Simulation summary

orthorhombic Mg<sub>3</sub>PN (Pnma, orthorhombic) by DFT-r2SCAN => volume of the conventional unit cell 288.2 Å³, number of atoms in the cell 20
rhombohedral molybdenum oxide Mo<sub>2</sub>O<sub>3</sub> (R-3c, rhombohedral) by DFT-PBEsol => volume of the conventional unit cell (hexagonal axes) 309.2 Å³, number of formula units Z 6
cubic barium rhodium tantalum oxide Ba<sub>2</sub>RhTaO<sub>6</sub> (Fm-3m, cubic) by PET-MAD-S 1.6 (machine-learned potential) => volume of the conventional unit cell 530.8 Å³, number of formula units Z 4
trigonal calcium yttrium copper germanide CaYCu<sub>2</sub>Ge<sub>2</sub> (P-3m1, trigonal) by DFT-r2SCAN => volume of the conventional unit cell (6 atoms) 119.2 Å³, volume per atom 19.87 Å³